DFT results

DFT-r2SCAN run on CoGe2La2 (#12), Y_La (11-fold site), substitution level 1/12 finished: substitutional energy = 0.12 eV
DFT-HSE06 run on antiperovskite AlCTi3, Ge_Ti, substitution level 1/24 finished: substitutional energy = 3.17 eV
DFT-HSE06 run on O7Sn2Sr3 (#63), Rb_Sr (5-fold site), substitution level 1/6 (remark: doubtful: it includes the strain energy of another functional's geometry) finished: substitutional energy = 5.94 eV
rMS-RPBEl run on AlB2-type B2Ta, P_B, substitution level 1/16 (remark: doubtful: it includes the strain energy of another functional's geometry) finished: substitutional energy = 3.93 eV
DFT-PBEsol run on AlAs4B2Ga (#38), In_Al, substitution level 1/4 finished: substitutional energy = 1.01 eV
optPBE-vdW run on Al3As6BGa2 (#8), Cd_Al (site 3 of 3), substitution level 1/18 (remark: doubtful: it includes the strain energy of another functional's geometry) finished: substitutional energy = 1.44 eV
r2SCAN+SOC run on Br4I2PdRb2 (#139), Te_Br, substitution level 1/16 (remark: doubtful: it includes the strain energy of another functional's geometry) finished: substitutional energy = 1.40 eV
optB88-vdW run on AuBa2F2Te2 (#115), Br_Te, substitution level 1/8 (remark: doubtful: it includes the strain energy of another functional's geometry) finished: substitutional energy = -1.91 eV
DFT-PBEsol run on Cu4HfZn4 (#139), Li_Zn, substitution level 1/12 finished: substitutional energy = -0.11 eV
DFT (LDA) run on HfZr2S6 (R-3), Ta substituting for Hf, 1 in 4 (remark: doubtful: it includes the strain energy of another functional's geometry) finished: substitutional energy = 1.76 eV
PET-MAD-S 1.6 (machine-learned potential) run on AuNi2Zr2 (#127), Ti_Zr, substitution level 1/12 finished: substitutional energy = 0.37 eV
r2SCAN-L run on FeSi2 (P4/mmm), Ge substituting for Si, 1 in 16 (remark: doubtful: it includes the strain energy of another functional's geometry) finished: substitutional energy = 0.65 eV
r2SCAN+rVV10 run on CSiTi2 MAX phase, Sn_Si, substitution level 1/8 finished: substitutional energy = 0.49 eV
DFT-r2SCAN run on Ba3SrTa2O9 (P-3m1), Ni substituting for Ta, 1 in 4 finished: substitutional energy = 10.32 eV
r2SCAN+rVV10 run on 4H(b)-Se2Ta, Ge_Se (site 1 of 2), substitution level 1/24 finished: substitutional energy = 2.27 eV
DFT-r2SCAN run on Bi2GeRh3 (#8), Pb_Bi, substitution level 1/12 finished: substitutional energy = 0.10 eV